compound; space group; system; functional; result
2H-molybdenum disulfide; P63/mmc; vacancy-W pair (v(Mo)–W(Mo)); r2SCAN; "binding energy (positive if they attract) (W_Mo(0) + v_Mo(0) → W_Mo–v_Mo(0)) 0.08 eV; binding energy (positive if they attract) (W_Mo(0) + v_Mo(-1) → W_Mo–v_Mo(-1)) 0.10 eV; binding energy (positive if they attract) (W_Mo(0) + v_Mo(-2) → W_Mo–v_Mo(-2)) 0.07 eV"
C7H6Cl2N4; P21/c; O substitutional on Cl, site 4e at 0.39 0.1 0.78; r2SCAN+rVV10 with HSE06 band edges; "transition level above valence band (0/-1) 1.96 eV; transition level below conduction band (0/-1) 1.69 eV"
SrCuScS3; Cmcm; N substitutional on S, site 4c at 0 0.93 0.25, in the growth that favours it most; r2SCAN with HSE06 band edges; formation energy with Fermi level in mid gap 2.18 eV
La3AgO6; P2/m; missing Ag atom; HSE06; "transition level above valence band (+3/+2) 1.20 eV; transition level below conduction band (+3/+2) 1.27 eV; transition level above valence band (0/-1) 1.51 eV; transition level below conduction band (0/-1) 0.96 eV; transition level above valence band (-1/-3) 1.82 eV; transition level below conduction band (-1/-3) 0.65 eV"
ordered In0.2Ga0.8Sb; Imm2; -; HSE06; calculated band gap 0.59 eV
C4H10N2O4; P212121; at 2 GPa; r2SCAN+D3(BJ); lowest optical phonon at the zone centre (negative if imaginary) 51.87 cm⁻¹
SrInYO4; Pnma; random alloy; r2SCAN; volume 14.0 Å³ per atom
Ti4CrRh3; P4/mmm; -; r2SCAN; "wavelength (dip in reflectance) 580 nm; reflectance (dip in reflectance) 49 %"